CoGaS₅Ta [C2/m]; r2SCAN+rVV10; unit cell volume: 578.9 Å³; number of atoms in the cell: 32; volume per atom: 18.09 Å³
O₂RaSr [Fd-3m]; r²SCAN; unit cell volume: 1292 Å³; number of formula units Z: 16; volume per atom: 20.19 Å³
Hg₂KSr [P4/mmm]; r²SCAN; unit cell volume: 136.0 Å³; number of atoms in the cell: 4
ThCr2Si2-type As₂BaNi₂; r2SCAN+rVV10; unit cell volume (Z = 2): 197.7 Å³
In2Ga2P3As [Cm]; PBE; unit cell volume: 389.4 Å³; number of formula units Z: 2; volume per atom: 24.34 Å³
Al₃Fe₂ [P-3m1]; PET-OMat-S (machine-learned potential); unit cell volume (5 atoms): 71.40 Å³
BaSnSb2O8 [C2/m]; MACE-MPA-0 (machine-learned potential); unit cell volume: 420.0 Å³; number of formula units Z: 2
MgPt₄Sc₅ [P4/mmm]; MACE-MPA-0 (machine-learned potential); unit cell volume (Z = 1): 188.8 Å³
face-centered cubic Ru; PBE; unit cell volume: 55.24 Å³; number of atoms in the cell: 4
Al₂Ga₂N₅Sc [C2/m]; PBE; unit cell volume: 192.8 Å³; number of atoms in the cell: 20
CaCu₆Sb₂ [P4/mmm]; r²SCAN; unit cell volume (9 atoms): 156.9 Å³
AlMoTi₂ [P4/mmm]; MACE-MPA-0 (machine-learned potential); unit cell volume (Z = 1): 65.28 Å³